Computed values

- NaLaI4 in P2/m: r2SCAN+rVV10 in-plane electron mass 1.7 m_0, m*_DOS (electrons) 3.5 m_0, effective density of states in the conduction band at room temperature 1.6e+20 cm^-3, energy distance from the lowest conduction band to the next 0.33 eV, effective mass of a hole (m*h) 1.3 m_0, in-plane hole mass 2.6 m_0